Calculated properties

Compound  Space group  Theory  Result
Tl2Sc2NpS6  C2/m  r2SCAN+rVV10  electron mass (along a) 2.5 m_e; electron mass (along b) 3.1 m_e; electron mass (normal to the ab plane) 30 m_e
Ba2CuMgMn2F14  P-1  r2SCAN+U shifted to the HSE06 gap  refractive index at 589 nm (at 27° from c) 1.55; refractive index at 589 nm (at 8° from a) 1.57; refractive index at 589 nm (at 37° from b) 1.59
Ba3Zn4Ge2  C2/m  r2SCAN meta-GGA  elastic constant (C44) 26.1 GPa; elastic constant (C55) 20.2 GPa; elastic constant (C66) 25.6 GPa; elastic constant (C15) -5.5 GPa; elastic constant (C25) 4.3 GPa; elastic constant (C35) -3.1 GPa
K2Pb2Ge2O7  P-3  r2SCAN meta-GGA  electronic permittivity 3.48; ionic permittivity 7.37; refractive index 1.86; birefringence 0.176; reflectance below the gap 0.091; electronic polarisability 24.8 Å³ per formula unit